Computed values

crystal  symmetry  theory  result
lanthanum europium iron oxide (LaEuFe2O6)  #31  r²SCAN+U  unit cell volume 238.6 Å³; number of formula units Z 2
Sc2Sb2S3Te3  #166  HSE06+D3(BJ)  cell volume (hexagonal axes) 753.8 Å³; number of atoms in the cell 30; volume per atom 25.13 Å³
cesium copper selenide (CsCu2Se3)  #63  DFT-r2SCAN  unit cell volume (24 atoms) 644.6 Å³; volume per atom 26.86 Å³
hafnium niobium sulfide (Hf3NbS8)  #164  rVV10  cell volume 263.3 Å³; number of atoms in the cell 12
bismuth nitride (BiN)  #129  r²SCAN+D4  volume of the unit cell (4 atoms) 78.52 Å³
γ-AgI  -  HSE06+D3  volume of the unit cell 270.6 Å³; number of formula units Z 4; volume per atom 33.83 Å³
CdSe  Fm-3m  DFT-r2SCAN  unit-cell volume 184.3 Å³; number of formula units Z 4
SrTaSbO6  #149  DFT-HSE06  conventional cell volume (Z = 1) 131.0 Å³; volume per atom 14.55 Å³